Calculated properties

NiPd2Cu [Fm-3m] (j: 0.0, double counting: fixed, bands: r2scan, kelvin: 600) was studied in r2SCAN+DMFT at 600 K with J = 0 eV and a fixed double counting, where its magnetic ions' share of the states at the poorer edge of the gap by DMFT, taken as 0 if there is no gap or a wide band sets it equals 0.00 %.
the radium niobium oxide Ra4Nb4O11 [P4/mmm, #123] was studied in r2SCAN+DMFT at 600 K, where its magnetic ions' share of the states at the poorer edge of the gap by DMFT, taken as 0 if there is no gap or a wide band sets it equals 0.00 %.
Ba7Cu3Nb4O21 [R3] (double counting: following, bands: pbesol, kelvin: 600) was studied in PBEsol+DMFT at 600 K, where its magnetic ions' share of the states at the poorer edge of the gap by DMFT, taken as 0 if there is no gap or a wide band sets it equals 0.00 %.
Ti3NbFe8Sn4 [Pm-3m] (double counting: fixed, bands: r2scan, kelvin: 600) was studied in r2SCAN+DMFT at 600 K with a fixed double counting, where its magnetic ions' share of the states at the poorer edge of the gap by DMFT, taken as 0 if there is no gap or a wide band sets it equals 0.00 %.